r²SCAN run on F6 Hg2 Mn2 O1 (Fd-3m) finished: cell volume V (88 atoms) = 1221 Å³
r²SCAN run on Au3 Mg4 Pt2 (C2/m) finished: cell volume V (Z = 2) = 297.9 Å³
PBE+D3(BJ) run on NaBiS2 (Fdd2) (remark: doubtful) finished: cell volume V (32 atoms) = 739.4 Å³
r²SCAN run on Ni1 Ru2 (P4/nmm) finished: cell volume V (Z = 2) = 75.78 Å³, volume per atom = 12.63 Å³
r²SCAN run on Al3 Co2 Cu1 (P-3m1) finished: cell volume V = 72.12 Å³, number of atoms in the cell = 6
r²SCAN run on In (Pa-3) finished: cell volume V (8 atoms) = 216.2 Å³
GGA-PBEsol run on In2 Mo2 O8 Pb1 (R-3m) finished: cell volume V (hexagonal axes) = 655.6 Å³, number of atoms in the cell = 39, volume per atom = 16.81 Å³
HSE06 run on O20 Sn7 Ti3 (Cmmm) finished: cell volume V (Z = 2) = 690.0 Å³
RPBE run on Al1 H1 Li1 O5 P1 (P-1) finished: cell volume V (18 atoms) = 172.4 Å³
r²SCAN run on Ag1 Al3 Ir1 Ni1 (P4mm) finished: cell volume V = 82.88 Å³, number of formula units Z = 1, volume per atom = 13.81 Å³
GGA-PBEsol run on Ba3 Pb2 Sn2 Zn2 (Cm) finished: cell volume V = 583.4 Å³, number of formula units Z = 2
r²SCAN run on Au2Ta21C7S28 (R3) finished: cell volume V (hexagonal axes, Z = 3) = 3466 Å³
r²SCAN run on In6TeO12 (R-3) finished: cell volume V (hexagonal axes) = 701.7 Å³, number of formula units Z = 3, volume per atom = 12.31 Å³
r²SCAN run on Mo1 Rh1 (P-6m2) finished: cell volume V = 29.05 Å³, number of formula units Z = 1
SCAN+rVV10 run on CsRbMgH4 (Cmcm) finished: cell volume V = 505.6 Å³, number of formula units Z = 4, volume per atom = 18.06 Å³
GGA-PBEsol run on Fe1 Mo1 Ti3 V3 (R-3) finished: cell volume V (hexagonal axes, Z = 6) = 672.5 Å³
RPBE run on Ta3VC2 (P3m1) finished: cell volume V = 80.84 Å³, number of atoms in the cell = 6, volume per atom = 13.47 Å³
GGA-PBE run on Hf1 O6 Sn1 Sr2 (I4/m) finished: cell volume V (20 atoms) = 276.7 Å³
r²SCAN run on CaSi2O5 (P-1) finished: cell volume V = 330.2 Å³, number of formula units Z = 4
SCAN run on Ge1 Zr1 (Fm-3m) finished: cell volume V (Z = 4) = 160.9 Å³
r²SCAN run on InAg3Ga4S8 (P4/m) finished: cell volume V (Z = 1) = 337.4 Å³
rVV10 run on ordered Sn0.5Ge1.5O3 (R3) finished: cell volume V (hexagonal axes) = 441.8 Å³, number of atoms in the cell = 30, volume per atom = 14.73 Å³
HISS run on Au2 Bi1 Ni6 Sb1 Sn4 (P1) finished: cell volume V (14 atoms) = 241.5 Å³
r²SCAN run on MgGa3 (Pm-3m) finished: cell volume V (Z = 1) = 71.29 Å³